First-principles data

Compound, Symmetry, Theory, Result
SrPdSn2, Cmcm, r2SCAN, electronic density of states N(E_F) with SO coupling 0.39 per eV per atom
Ta2Ru6B, Fm-3m, r2SCAN, electronic density of states N(E_F) with SO coupling 0.63 per eV per atom; binding energy per atom relative to free atoms (SOC included) 6.80 eV per atom
Pd6PtZn5, Immm, r2SCAN, electronic density of states N(E_F) with SO coupling 0.29 per eV per atom
Y2Ag2Au, I4/mmm, r2SCAN, electronic density of states N(E_F) with SO coupling 0.53 per eV per atom
La3CuAu, Cmcm, r2SCAN, electronic density of states N(E_F) with SO coupling 0.84 per eV per atom
Sc3OsC4, Immm, r2SCAN, electronic density of states N(E_F) with SO coupling 0.32 per eV per atom; binding energy per atom relative to free atoms (SOC included) 6.83 eV per atom
Ag3Pd3IrO8, C2/m, r2SCAN, electronic density of states N(E_F) with SO coupling 0.23 per eV per atom
Y3MgIr8, R3m, r2SCAN, electronic density of states N(E_F) with SO coupling 0.81 per eV per atom; binding energy per atom relative to free atoms (SOC included) 6.16 eV per atom